Computed values

## Ta2MnCo (Fm-3m)
r2SCAN+SOC results
spin magnetisation: 0.35 T

## VMnFe (P3m1)
r2SCAN+SOC results
spin magnetisation: 0.83 T

## Ca2LaCo4Ga2 (C2/m)
r2SCAN+SOC results
spin magnetisation: 0.32 T

## Nb6VRh (Pm-3)
r2SCAN+SOC results
spin magnetisation: 0.16 T

## Co14Al (P42/mnm)
r2SCAN+SOC results
spin magnetisation: 1.76 T

## TiMn5Co6 (Immm)
r2SCAN+SOC results
spin magnetisation: 1.76 T

## Li2MnBr6 (P-31m)
r2SCAN+SOC results
spin magnetisation: 0.15 T

## YZrFe4 (F-43m)
r2SCAN+SOC results
spin magnetisation: 0.86 T

## ordered Hf0.5Ti1.5Mn (P4/mmm)
r2SCAN+SOC results
spin magnetisation: 0.29 T

## ScTiCoIr (F-43m)
r2SCAN+SOC results
spin magnetisation: 0.19 T

## V5Ga4 (I4/mmm)
r2SCAN+SOC results
spin magnetisation: 0.09 T

## CoPd4Pt (C2/m)
r2SCAN+SOC results
spin magnetisation: 0.53 T

## YMgCo2Ni2 (Imm2)
r2SCAN+SOC results
spin magnetisation: 0.46 T

## CrMnIrSi (F-43m)
r2SCAN+SOC results
spin magnetisation: 0.46 T